Simulation summary

DFT-r2SCAN predicts that Sc2FeNiC (space group P4/mmm) has a density of electronic states at εF of 0.65 per eV per atom.

DFT-r2SCAN gives Al on Hf's site next to a vacancy of O in HfO2 (space group Pca21) a charge-state transition level (2+/+) referenced to the VBM of 0.06 eV, a charge-state transition level (+/0) referenced to the VBM of 3.25 eV, a charge-state transition level (0/-) referenced to the VBM of 3.66 eV and a charge-state transition level (-/3-) referenced to the VBM of 4.91 eV.

DFT-HSE06 gives a complex of a Sn substitutional on Ga and F in an interstitial position (Sn_Ga–F_i) in wurtzite GaN a charge-state transition level (+/0) referenced to the VBM of 0.19 eV and a charge-state transition level (+/0) under the CBM of 3.01 eV.

DFT-r2SCAN gives AlPO4 (space group C2) a nearest-neighbour P–O distance of 1.52 Å and a nearest-neighbour Al–O distance of 1.73 Å.